Calculated properties

Crystal	Space group	Functional	Result
tetragonal Co₃TaTi₄	P4/mmm, tetragonal	r²SCAN+rVV10	cell volume (Z = 1) 111.1 Å³; volume per atom 13.89 Å³
tetragonal NbVW₂	P4/mmm, tetragonal	HSE	unit cell volume 61.92 Å³; number of formula units Z 1
rhombohedral Be₄Pb₃S₃Te₄	R3m, rhombohedral	GGA-PBEsol	cell volume V (hexagonal axes) 1057 Å³; number of atoms in the cell 42; volume per atom 25.18 Å³
tetragonal F₄MoO	I4, tetragonal	r²SCAN+rVV10	conventional cell volume (12 atoms) 158.5 Å³
hexagonal BaGeHIn	P6₃mc, hexagonal	r²SCAN+rVV10	unit cell volume (8 atoms) 197.8 Å³
monoclinic Cr₂O₅Rb₄	Cm, monoclinic	PBE+U	unit cell volume (Z = 2) 538.3 Å³
orthorhombic BBaBiO₄	Pnma, orthorhombic	r²SCAN	cell volume V 432.6 Å³; number of atoms in the cell 28
monoclinic Nb₂Sb₃Ta	Cm, monoclinic	GGA-PBE	unit-cell volume (24 atoms) 514.6 Å³
monoclinic GaLi₂O₈V₃	P2/c, monoclinic	PBE+U	unit-cell volume 299.3 Å³; number of formula units Z 2
orthorhombic IrNiW₂	Pmmm, orthorhombic	PET-OMat-S (machine-learned potential)	volume of the unit cell 57.48 Å³; number of atoms in the cell 4; volume per atom 14.37 Å³
CsMnC3N3	Fm-3m	SevenNet-0 (machine-learned potential)	unit-cell volume (64 atoms) 1040 Å³; volume per atom 16.25 Å³
orthorhombic Nb₂PdSn₂	Pnma, orthorhombic	r²SCAN	volume of the conventional unit cell 396.4 Å³; number of atoms in the cell 20
tetragonal GeO₈Si₃	P-4m2, tetragonal	GGA-PBEsol	unit cell volume 214.9 Å³; number of formula units Z 1
rock-salt SrTe	Fm-3m, cubic	r²SCAN	cell volume V 302.4 Å³; number of atoms in the cell 8; volume per atom 37.79 Å³
tetragonal GaSeZr	I4/mmm, tetragonal	r²SCAN+rVV10	conventional cell volume (Z = 8) 458.9 Å³
orthorhombic Ba₅SSe₄	Immm, orthorhombic	OFR2	conventional cell volume 689.2 Å³; number of atoms in the cell 20; volume per atom 34.46 Å³
monoclinic As₂Ge₅Te	C2/m, monoclinic	r²SCAN+rVV10	volume of the conventional unit cell (32 atoms) 806.1 Å³
fluorite-type CoSi₂	-	PET-OMat-S (machine-learned potential)	cell volume V (12 atoms) 153.7 Å³
hexagonal IrRuSn₆	P6₃/mmc, hexagonal	r²SCAN	volume of the unit cell 419.0 Å³; number of formula units Z 2
CdI2-type Br₂Mg	P-3m1, trigonal	PBE+rVV10L	unit cell volume (Z = 1) 82.33 Å³
trigonal GeSi₃	P3m1, trigonal	LDA	conventional cell volume 80.20 Å³; number of atoms in the cell 4
tetragonal Al₄Au₈La	I4/mmm, tetragonal	r²SCAN	volume of the unit cell (26 atoms) 468.5 Å³
tetragonal Hf₂InNb	P4/mmm, tetragonal	vdW-DF-cx	unit cell volume (Z = 1) 81.34 Å³; volume per atom 20.34 Å³
trigonal Br₆GaTlU	P-31c, trigonal	r²SCAN+U	volume of the unit cell (18 atoms) 699.7 Å³